PBEsol predicts that Fe4C3O (R-3m, no. 166) has an E_f of 0.07 eV atom⁻¹.